{"formula": "Ga3Mn", "sg": "Pnma", "xc": "r²SCAN", "shear modulus [GPa]": 50.7, "Young's modulus [GPa]": 121, "Poisson ratio": 0.19, "density [g/cm³]": 6.92, "hydrostatic bulk modulus [GPa]": 64.5, "universal anisotropy index": 0.46}
{"formula": "Ge2SeS", "sg": "Pmc21", "xc": "r2SCAN+D4", "shear modulus [GPa]": 21, "Young's modulus [GPa]": 50}
{"formula": "Zr3SbO8", "sg": "P1", "xc": "r²SCAN", "shear modulus [GPa]": 45, "Young's modulus [GPa]": 110}
{"formula": "Nb2Ta5", "sg": "I4/mmm", "xc": "r²SCAN", "shear modulus [GPa]": 50.1, "Young's modulus [GPa]": 139, "Poisson ratio": 0.38, "density [g/cm³]": 14.3, "hydrostatic bulk modulus [GPa]": 195, "universal anisotropy index": 0.10}
{"formula": "AlCoMgO4", "sg": "Imma", "xc": "r²SCAN", "shear modulus [GPa]": 96, "Young's modulus [GPa]": 250}
{"formula": "Nb3P", "sg": "P4_2/n", "lab value": "density 7.875 g/cm³ (X-ray)", "xc": "r²SCAN", "shear modulus [GPa]": 77.3, "Young's modulus [GPa]": 206, "Poisson ratio": 0.33, "density [g/cm³]": 7.82, "hydrostatic bulk modulus [GPa]": 204, "universal anisotropy index": 0.58}
{"formula": "CrNb15O13", "sg": "P4/mmm", "xc": "r²SCAN", "shear modulus [GPa]": 123, "Young's modulus [GPa]": 314}
{"formula": "Hf3NZr", "sg": "C2/m", "xc": "r²SCAN", "shear modulus [GPa]": 79, "Young's modulus [GPa]": 198}
{"formula": "CaO5Ti2", "sg": "Pmmn", "xc": "r²SCAN", "shear modulus [GPa]": 47.3, "Young's modulus [GPa]": 117, "Poisson ratio": 0.23, "density [g/cm³]": 3.49, "hydrostatic bulk modulus [GPa]": 58.6, "universal anisotropy index": 1.9}
{"formula": "InPSr", "sg": "P4/nmm", "xc": "r2SCAN+rVV10", "shear modulus [GPa]": 27.1, "Young's modulus [GPa]": 66.6, "Poisson ratio": 0.23, "density [g/cm³]": 4.52, "hydrostatic bulk modulus [GPa]": 40.8, "universal anisotropy index": 0.71}
{"formula": "Pd2Sc", "sg": "Pnma", "xc": "r²SCAN", "shear modulus [GPa]": 47.2, "Young's modulus [GPa]": 127, "Poisson ratio": 0.35, "density [g/cm³]": 8.72, "hydrostatic bulk modulus [GPa]": 142, "universal anisotropy index": 0.68}
{"formula": "Al6Ni6Y", "sg": "Immm", "xc": "r²SCAN", "shear modulus [GPa]": 88.7, "Young's modulus [GPa]": 223, "Poisson ratio": 0.26, "density [g/cm³]": 5.77, "hydrostatic bulk modulus [GPa]": 152, "universal anisotropy index": 0.47}
{"formula": "Sc5Se4", "sg": "I4/m", "xc": "r²SCAN", "shear modulus [GPa]": 25.6, "Young's modulus [GPa]": 67.7, "Poisson ratio": 0.32, "density [g/cm³]": 4.29, "hydrostatic bulk modulus [GPa]": 62.7, "universal anisotropy index": 0.96}
{"formula": "MgZn2GaN3", "sg": "R3m", "xc": "r²SCAN", "shear modulus [GPa]": 81, "Young's modulus [GPa]": 205}
{"formula": "MnZn2Ga", "sg": "P4/mmm", "xc": "r²SCAN", "shear modulus [GPa]": 55.5, "Young's modulus [GPa]": 138, "Poisson ratio": 0.25, "density [g/cm³]": 7.59, "hydrostatic bulk modulus [GPa]": 90.4, "universal anisotropy index": 0.16}
{"formula": "Y2TiVO6", "sg": "P21/c", "xc": "r2SCAN+U", "shear modulus [GPa]": 91.0, "Young's modulus [GPa]": 235, "Poisson ratio": 0.29, "density [g/cm³]": 5.39, "hydrostatic bulk modulus [GPa]": 185, "universal anisotropy index": 0.17}
{"formula": "Mg5Rh2", "sg": "P63/mmc", "xc": "r²SCAN", "shear modulus [GPa]": 34.2, "Young's modulus [GPa]": 89.2, "Poisson ratio": 0.31, "density [g/cm³]": 4.29, "hydrostatic bulk modulus [GPa]": 76.6, "universal anisotropy index": 0.12}
{"formula": "Ca3TiNb3N8", "sg": "R-3m", "xc": "r²SCAN", "shear modulus [GPa]": 134, "Young's modulus [GPa]": 324, "Poisson ratio": 0.21, "density [g/cm³]": 4.95, "hydrostatic bulk modulus [GPa]": 184, "universal anisotropy index": 0.24}
{"formula": "CaCuSi", "sg": "P6_3/mmc", "xc": "r²SCAN", "shear modulus [GPa]": 32.9, "Young's modulus [GPa]": 85.1, "Poisson ratio": 0.29, "density [g/cm³]": 3.63, "hydrostatic bulk modulus [GPa]": 64.5, "universal anisotropy index": 0.48}
{"formula": "CN2O2Ti5", "sg": "R-3m", "xc": "r²SCAN", "shear modulus [GPa]": 144, "Young's modulus [GPa]": 364}
{"formula": "VTcO4", "sg": "I41md", "xc": "r2SCAN+U", "shear modulus [GPa]": 114, "Young's modulus [GPa]": 298}
{"formula": "Hf2ZrGeO8", "sg": "I-42m", "xc": "r²SCAN", "shear modulus [GPa]": 45, "Young's modulus [GPa]": 126}
{"formula": "CaAuIn", "sg": "Pnma", "xc": "r²SCAN", "shear modulus [GPa]": 24, "Young's modulus [GPa]": 64}
{"formula": "As2Cr3O2Sr2", "sg": "I4/mmm", "xc": "r²SCAN", "shear modulus [GPa]": 55.2, "Young's modulus [GPa]": 133, "Poisson ratio": 0.21, "density [g/cm³]": 5.57, "hydrostatic bulk modulus [GPa]": 68.2, "universal anisotropy index": 0.84}
{"formula": "AgF12P2", "sg": "P-1", "xc": "r2SCAN+rVV10", "shear modulus [GPa]": 10.3, "Young's modulus [GPa]": 27.0, "Poisson ratio": 0.31, "density [g/cm³]": 3.73, "hydrostatic bulk modulus [GPa]": 22.7, "universal anisotropy index": 1.8}
{"formula": "BaSrNiF6", "sg": "P-31c", "xc": "r2SCAN+U", "shear modulus [GPa]": 18.5, "Young's modulus [GPa]": 50.1, "Poisson ratio": 0.35, "density [g/cm³]": 4.14, "hydrostatic bulk modulus [GPa]": 51.7, "universal anisotropy index": 2.0}
{"formula": "Mg2Sn4Sr", "sg": "C2/c", "xc": "r²SCAN", "shear modulus [GPa]": 11.5, "Young's modulus [GPa]": 31.6, "Poisson ratio": 0.37, "density [g/cm³]": 5.28, "hydrostatic bulk modulus [GPa]": 41.7}
{"formula": "double perovskite La2LiO6Sb", "xc": "r²SCAN", "shear modulus [GPa]": 57.6, "Young's modulus [GPa]": 144, "Poisson ratio": 0.25, "density [g/cm³]": 6.48, "hydrostatic bulk modulus [GPa]": 95.4, "universal anisotropy index": 0.41}
{"formula": "Hg2INaO2", "sg": "P6_222", "xc": "r2SCAN+rVV10", "shear modulus [GPa]": 12, "Young's modulus [GPa]": 34}
{"formula": "Bi2Se3", "sg": "Fd-3m", "lab value": "Bi2Se3 (R-3m): Young's modulus 58.6 GPa (thin film on sapphire, approximate value)", "xc": "r2SCAN+rVV10", "shear modulus [GPa]": 3, "Young's modulus [GPa]": 7}
{"formula": "In12V3WO28", "sg": "Imm2", "xc": "r²SCAN", "shear modulus [GPa]": 68, "Young's modulus [GPa]": 179}
{"formula": "Ca2MgO6Rh", "sg": "C2/m", "xc": "r²SCAN", "shear modulus [GPa]": 64.5, "Young's modulus [GPa]": 168, "Poisson ratio": 0.30, "density [g/cm³]": 4.42, "hydrostatic bulk modulus [GPa]": 142, "universal anisotropy index": 0.44}